Simulation summary

SrPbTeO₆ (space group P312) by PET-OMAD-S (machine-learned potential) → volume of the conventional unit cell 139.9 Å³, number of atoms in the cell 9
InB₂N₂P (space group P3m1) by r2SCAN → unit cell volume 66.72 Å³, number of formula units Z 1, volume per atom 11.12 Å³
Zr₅ReOs₄ (space group P4/m) by r2SCAN → unit cell volume (Z = 1) 175.7 Å³
HfAsS (space group Immm) by r2SCAN → volume of the conventional unit cell (12 atoms) 226.8 Å³